Calculated properties

Q: What does HSE06 give for Gd2GeO4(CO3) (P-1)?
A: The theoretical direct band gap is 6.13 eV.

Q: What does r²SCAN+U+rVV10 give for CdV<sub>2</sub>F<sub>12</sub> (No. 4)?
A: The interlayer sliding barrier is 1.10 meV Å⁻² and the sliding energy barrier (higher value if there are two interlayer gaps) is 1.10 meV Å⁻².

Task: estimate the r2SCAN result for Fe<sub>2</sub>Co<sub>5</sub>Ge (No. 55).
Answer: plasma energy 4.61 eV, root-mean-square Fermi velocity 4.06 ×10⁵ m/s, figure of merit ρ<sub>0λ</sub> 12.4 ×10⁻¹⁶ Ω m², ħω_p,min 4.32 eV, ω<sub>p</sub>,max 4.94 eV and ρλ product along the best axis 10.8 ×10⁻¹⁶ Ω m²

Q: What does r²SCAN+rVV10 give for PrB<sub>6</sub>(111) (Pm-3m) on top of InGaO<sub>3</sub>(0001) (P6<sub>3</sub>/mmc)?
A: The shortest interatomic distance across the interface is 1.47 Å and the interface dipole is -0.20 eV.

Task: estimate the r²SCAN + spin-orbit coupling result for Ag<sub>4</sub>CdSi<sub>2</sub>S<sub>7</sub> (No. 9).
Answer: intrinsic Seebeck coefficient along the direction of highest electrical conductivity at 900 K -879 uV/K, Seebeck coefficient α without doping (second most conductive axis, T = 900 K) -634 uV/K and intrinsic Seebeck coefficient along the least conductive principal axis at 900 K -848 uV/K

Q: What does r2SCAN give for the (001) surface of YNi6Si6 (P-4b2) (ending in half a plane of Y over 2 Si)?
A: The E<sub>surf</sub> is 1.62 J m-2.

Task: estimate the PBEsol+DMFT result for Ti<sub>2</sub>InN (No. 160).
Answer: largest long-lived d-shell local moment in the paramagnetic state 0.120 μB, largest equal-time local magnetic moment of any d shell 1.565 μB and quasiparticle mass renormalization 1.201

Task: estimate the r2SCAN result for Ag<sub>7</sub>Au (No. 225).
Answer: reflectance at a wavelength of 450 nm 86 %, reflectance at a wavelength of 550 nm 96 %, reflectance at a wavelength of 633 nm 96 % and reflectance at a wavelength of 650 nm 96 %